Calculated properties

crystal & symmetry & functional & remark & result \\
\hline
Ba$_6$BiP$_3$ & P2$_1$/m, no. 11 & HSE06 + SOC & - & intrinsic Seebeck coefficient at 900 K 92 μV K⁻¹ \\
Pb$_2$SBr$_2$ & Cmcm, no. 63 & r²SCAN+rVV10 & - & energy separation between the two highest valence bands 0.20 eV \\
Ag$_3$Al$_4$ & R-3m, no. 166 & r²SCAN & - & ε′(633 nm) -26; imaginary dielectric function ε$_2$(633 nm) 27 \\
Pt$_7$Ni$_4$ & P-1, no. 2 & TM & doubtful: the average over energy may be far from the value at the Fermi level itself, and can even change the other way & DOS within ~0.4 eV of E$_F$ 1.266 states/eV per atom \\